DFT results

## C14H13NO3S in P-1
r²SCAN+rVV10 results
elastic stiffness C44: 5.0 GPa
elastic stiffness C55: 6.2 GPa
elastic stiffness C66: 2.4 GPa
elastic stiffness C14: -2.8 GPa
elastic stiffness C15: -0.5 GPa
elastic stiffness C16: 1.6 GPa

## GdMoO4Cl in C2/m
r²SCAN results
elastic stiffness C44: 13.3 GPa
elastic stiffness C55: 32.8 GPa
elastic stiffness C66: 5.2 GPa
elastic stiffness C15: 9.3 GPa
elastic stiffness C25: -4.0 GPa
elastic stiffness C35: -4.0 GPa

## La6Mg5Sn in Cmmm
r²SCAN results
elastic stiffness C44: 36.5 GPa
elastic stiffness C55: 36.5 GPa
elastic stiffness C66: 9.3 GPa

## NiInTeO6 in P42nm
r²SCAN+U results
elastic stiffness C11: 206 GPa
elastic stiffness C12: 148 GPa
elastic stiffness C13: 109 GPa
elastic stiffness C33: 359 GPa
elastic stiffness C44: 16.1 GPa
elastic stiffness C66: 133 GPa

## Ni2FeRhO6 in R3
r²SCAN+U results
elastic stiffness C11: 321 GPa
elastic stiffness C12: 153 GPa
elastic stiffness C13: 144 GPa
elastic stiffness C33: 292 GPa
elastic stiffness C44: 89.9 GPa
elastic stiffness C14: 4.1 GPa

## Cr5Ir in P4/mmm
r²SCAN results
elastic stiffness C11: 263 GPa
elastic stiffness C12: 33.3 GPa
elastic stiffness C13: 68.8 GPa
elastic stiffness C33: 263 GPa
elastic stiffness C44: 121 GPa
elastic stiffness C66: 111 GPa

## Ni3Pt2 in Pm
r²SCAN results
elastic stiffness C44: 103 GPa
elastic stiffness C55: 68.2 GPa
elastic stiffness C66: 91.5 GPa
elastic stiffness C15: -7.5 GPa
elastic stiffness C25: -14.6 GPa
elastic stiffness C35: 44.1 GPa

## MgSbS2Cl in C2/m
r²SCAN+rVV10 results
elastic stiffness C11: 59.3 GPa
elastic stiffness C12: 28.5 GPa
elastic stiffness C13: 16.2 GPa
elastic stiffness C22: 108 GPa
elastic stiffness C23: 28.8 GPa
elastic stiffness C33: 62.1 GPa

## La2Pt2Au in P4/mbm
r²SCAN results
elastic stiffness C11: 93.4 GPa
elastic stiffness C12: 93.4 GPa
elastic stiffness C13: 74.2 GPa
elastic stiffness C33: 137 GPa
elastic stiffness C44: 27.9 GPa
elastic stiffness C66: 29.1 GPa

## Ba2InGaS5 in Cmc21
r²SCAN+rVV10 and r²SCAN results
elastic stiffness C11: 93.6 GPa
elastic stiffness C12: 39.5 GPa
elastic stiffness C13: 28.6 GPa
elastic stiffness C22: 55.2 GPa
elastic stiffness C23: 45.0 GPa
elastic stiffness C33: 63.7 GPa

## LaPt3Ge in P4mm
r²SCAN results
elastic stiffness C11: 207 GPa
elastic stiffness C12: 94.6 GPa
elastic stiffness C13: 114 GPa
elastic stiffness C33: 219 GPa
elastic stiffness C44: 57.8 GPa
elastic stiffness C66: 54.5 GPa

## La3Ir3Si7 in Amm2
r²SCAN results
elastic stiffness C44: 62.4 GPa
elastic stiffness C55: 66.5 GPa
elastic stiffness C66: 54.2 GPa